First-principles data

| Crystal | Space group | Functional | Phonon entropy at 298 K calculated with r²SCAN+U [J/(mol K)] | Lowest phonon frequency at cell-doubling wave vectors (r2SCAN+U, negative if imaginary) [cm⁻¹] | Upper limit over lower limit of the lowest-frequency gap in the r2SCAN+U phonon spectrum (set to 1 without a gap) | r2SCAN+U wavenumber of the highest optical mode at Γ excluding the non-analytical term [cm⁻¹] | Largest imaginary phonon frequency (r2SCAN+U, reported as negative, 0 if none) [cm⁻¹] | Lowest q = 0 optical phonon wavenumber at the r2SCAN+U level (negative for an unstable mode) [cm⁻¹] |
|---|---|---|---|---|---|---|---|---|
| trigonal NiAs2O6 | P-31m, trigonal | harmonic phonons (r2SCAN+U, with PBE+U's Born charges) | 126.0 | 98 | 1 | 751 | 0 | 190 |